Computed values

Ca2Ir2Al (space group No. 15) / r²SCAN / distance to the convex hull 0.0 meV atom⁻¹ / cohesive energy 5.08 eV per atom / N(E_F) 0.48 per eV per atom / Sommerfeld constant without mass enhancement 5.65 mJ/(mol K²) / density 7.83 g/cm3 / formation energy E_f calculated with spin–orbit coupling (SOC) -0.657 eV per atom
EuAuSn (space group No. 44) / r²SCAN / distance to the convex hull 0.0 meV atom⁻¹ / cohesive energy 3.80 eV per atom / N(E_F) 0.50 per eV per atom / Sommerfeld constant without mass enhancement 3.54 mJ/(mol K²) / density 10.24 g/cm3 / formation energy E_f calculated with spin–orbit coupling (SOC) -0.856 eV per atom